Simulation summary

IrRuCoTa in Pmmm / r2SCAN meta-GGA / conventional cell volume (4 atoms): 55.68 Å³ / volume per atom: 13.92 Å³
Ni3Fe3Mn2 in R-3m / r2SCAN meta-GGA / unit-cell volume (hexagonal axes): 288.0 Å³ / number of atoms in the cell: 24
Nb6PbS16 in Amm2 / DFT (PBEsol) / unit cell volume: 1012 Å³ / number of formula units Z: 2
Gd5Si3 in P63/mcm / vdW-DF2 / volume of the conventional unit cell: 437.0 Å³ / number of atoms in the cell: 16 / volume per atom: 27.31 Å³
Pt4Fe in I4/m / r2SCAN meta-GGA / volume of the conventional unit cell: 148.4 Å³ / number of formula units Z: 2
TlAu2Pd4Ho in I4/mmm / vdW-DF3-opt2 / cell volume: 277.3 Å³ / number of formula units Z: 2
sodium indate in I-42d / MACE-MPA-0 (machine-learned potential) (remark: doubtful: it relaxed to a cell whose proportions differ from the given one's by over 8%) / unit-cell volume (16 atoms): 262.3 Å³
Nb2Ta4N3 in Cm / DFT (PBEsol) / cell volume V: 236.5 Å³ / number of formula units Z: 2 / volume per atom: 13.14 Å³
NbNi9Al2 in P4/mmm / PET-MAD-S 1.6 (machine-learned potential) / unit cell volume (Z = 1): 135.8 Å³
SnTiO4 in I-4m2 / DFT-LDA / cell volume (12 atoms): 147.4 Å³ / volume per atom: 12.29 Å³
CuAgCl2 in R3m / AM05 / unit cell volume (hexagonal axes, Z = 3): 262.0 Å³
PbCo5 in Cmmm / DFT (PBEsol) / unit cell volume: 146.8 Å³ / number of formula units Z: 2